Simulation summary

We ran HSE06 hybrid DFT on monoclinic BeCN$_2$ (space group Cm) and found that its clamped-ion dielectric permittivity ε(∞) is 3.94, its n is 1.98, its birefringence Δn is 0.569, its sub-bandgap reflectance is 0.109 and its electronic part of the polarisability (α$_{el}$) is 4.19 Å³ per formula unit. We ran HSE06 hybrid DFT on C on Al's site next to N on O's site in alpha-Al2O3 (space group R-3c) (remark: C_Al–N_O(+4) has rearranged away from the named sites) and found that its metastable E(4+/3+) - E$_{VBM}$ is 1.86 eV and its metastable E$_{CBM}$ - E(4+/3+) is 6.25 eV. We ran r²SCAN with HSE06's shift on amorphous As23Si19Ge18Se40 (remark: a learned potential made the glass) and found that its index of refraction (n) for 1550 nm light is 2.932. We ran r²SCAN+U+rVV10 on orthorhombic FeK$_6$Cl$_8$ (space group Immm) and found that its average net Bader charge per K atom is 0.85 e, its average net Bader charge per Fe atom is 1.38 e and its average net Bader charge per Cl atom is -0.81 e. We ran r2SCAN meta-GGA on trigonal TaHfCAs (space group P$\bar{3}$m1) and found that its ω$_p$ is 3.23 eV, its rms electron group velocity at E$_F$ is 6.49 ×10⁵ m/s, its ρλ is 31.7 ×10⁻¹⁶ Ω m², its minimum plasma frequency is 3.12 eV, its Drude plasma energy (maximum over directions) is 3.29 eV and its ρ × λ (best axis) is 30.1 ×10⁻¹⁶ Ω m². We ran r2SCAN meta-GGA on orthorhombic strontium tellurite (SrTeO$_3$) (space group Pnnm) (temperature: 300) and found that its fractional four-phonon contribution to the inverse lifetime of heat-carrying phonons at 300 K from Boltzmann transport theory at the r2SCAN level is 42.1 % and its phonon mean free path at 50% cumulative lattice thermal conductivity at 300 K (BTE, r2SCAN) is 3.4 nm. We ran DFT (PBEsol) on orthorhombic barium zincate (BaZnO$_2$) (space group Cmcm) (-1% biaxial strain in the (010) plane) and found that its lowest Γ-point phonon frequency excluding acoustic modes (imaginary reported as negative) is 80.52 cm^-1, its ε$_∞$ (isotropic average) is 4.589 and its orientationally averaged refractive index in the long-wavelength limit is 2.142. When orthorhombic SnInRb$_2$Br$_5$ (space group Cmc2$_1$) is calculated with r²SCAN+rVV10, the energy above the hull (EAH) is 70 meV atom⁻¹, the crystal binding energy relative to isolated atoms is 2.99 eV atom⁻¹, the ρ is 4.17 g cm⁻³ and the E$_{form}$ (SOC) is -1.300 eV atom⁻¹. We ran DFT (PBEsol) on trigonal MoTaCN (space group P3m1) (+0.5% biaxial strain in the (0001) plane) and found that its calculated band-gap energy is 0.00 eV. When monoclinic C$_{20}$H$_{12}$N$_6$O$_2$ (space group P2$_1$/c) is calculated with r²SCAN+rVV10, the energy above the hull (EAH) is 289 meV atom⁻¹, the crystal binding energy relative to isolated atoms is 5.41 eV atom⁻¹ and the ρ is 1.53 g cm⁻³. When orthorhombic O$_2$ZrF$_5$ (space group Cmmm) is calculated with HSE06 hybrid DFT, the calculated band-gap energy is 1.10 eV. When the (110) face of orthorhombic Fe$_3$Mn$_2$Ge$_3$ (space group Cmcm) is calculated with r2SCAN meta-GGA, the work function is 4.92 eV. We ran r2SCAN meta-GGA on the (10-11) surface of Sc3As2Te (space group P63/mmc) (ending in Te (out of AsTe) over Sc (out of 3 Sc), Sc, As (out of AsTe) and As and, on the other side, ending in Te (out of AsTe) over 2 Sc (out of 3 Sc), Sc, As (out of AsTe) and As) and found that its avg. surface energy γ$_s$ is 1.09 J m-2 and its tensile surface stress averaged over both faces and all in-plane directions is 1.0 N/m. We ran r²SCAN+U on monoclinic TiLaSiO$_5$ (space group C2/c) and found that its mean Ti spin magnetic moment including the spin polarization it induces is 1 μB. When CeNiRhSi2 (space group P4/nmm) is calculated with r2SCAN meta-GGA, the average net Bader charge per Ce atom is 1.54 e, the average net Bader charge per Ni atom is -0.85 e, the average net Bader charge per Rh atom is -0.96 e and the average net Bader charge per Si atom is 0.13 e. When hexagonal La$_4$P$_3$Te (space group P6$_3$/mmc) is calculated with r²SCAN+rVV10, the volume-normalized absorption cross section of a small nanosphere in water (400–700 nm) is 9.5 μm²/μm³ and the volume-normalized absorption cross section of a small nanosphere in water (700–1350 nm) is 7.7 μm²/μm³.